Calculated properties

formula & symmetry & functional & conventional cell volume [Å³] & number of formula units Z \\
\hline
Hf3ZrN2 & C2/m & r2SCAN & 377.5 & 4 \\